Simulation summary

When tetragonal Li₃AgI₄ [No. 121] is calculated with r2SCAN+SOC, the cell volume V (Z = 2) is 536.2 Å³.
When NiAs-type CuSn is calculated with r2SCAN+rVV10, the volume of the unit cell is 73.24 Å³ and the number of formula units Z is 2.